[r²SCAN+rVV10] hexagonal Zr2AlN [P63/mmc]: net spin moment = 0.00 μB per atom